When rhombohedral Bi₂CaSc (R3̄m, rhombohedral) is calculated with SevenNet-l3i5 (machine-learned potential), the unit cell volume (hexagonal axes) is 371.9 Å³ and the number of formula units Z is 3.
When rhombohedral CuLaNa₂Si₅Sr₃Zn₄ (R3m, rhombohedral) is calculated with r²SCAN+rVV10, the cell volume V (hexagonal axes) is 1073 Å³ and the number of atoms in the cell is 48.
We ran DFT-r2SCAN on tetragonal La₃Pd₂ (I4/mmm, tetragonal) (remark: doubtful: it relaxed to a cell whose proportions differ from the given one's by over 8%) and found that its unit cell volume (10 atoms) is 280.3 Å³.
When triclinic Hf₁₄MoO₃₂Zr (P1, triclinic) is calculated with DFT-r2SCAN, the volume of the unit cell is 552.0 Å³, the number of atoms in the cell is 48 and the volume per atom is 11.50 Å³.
We ran DFT-r2SCAN on monoclinic ordered AlSb₀.₅P₀.₅ (Cm, monoclinic) and found that its unit cell volume is 589.9 Å³, its number of atoms in the cell is 24 and its volume per atom is 24.58 Å³.
When tetragonal V₂Zr (I4/mmm, tetragonal) is calculated with SevenNet-l3i5 (machine-learned potential), the volume of the unit cell is 99.44 Å³, the number of atoms in the cell is 6 and the volume per atom is 16.57 Å³.
When orthorhombic F₆Ge₂NbSc (Amm2, orthorhombic) is calculated with rVV10, the unit-cell volume is 301.8 Å³ and the number of atoms in the cell is 20.
When ZrTiS3Se (P3m1) is calculated with r²SCAN+D3(BJ), the unit cell volume (6 atoms) is 129.1 Å³.
When cubic BaNbO₆SrZr (F4̄3m, cubic) is calculated with DFT-PBEsol, the unit-cell volume (40 atoms) is 550.3 Å³.
We ran HSE06+D3 on monoclinic Br₄Cl₂InLu (C2, monoclinic) and found that its unit cell volume is 523.3 Å³ and its number of atoms in the cell is 16.
We ran PET-OMat-S (machine-learned potential) on rhombohedral Al₄CaCuGe₂ (R3̄m, rhombohedral) and found that its volume of the conventional unit cell (hexagonal axes, Z = 3) is 470.9 Å³.
We ran PET-OMat-S (machine-learned potential) on tetragonal CuPtSc (I4mm, tetragonal) and found that its volume of the conventional unit cell (Z = 2) is 97.40 Å³ and its volume per atom is 16.23 Å³.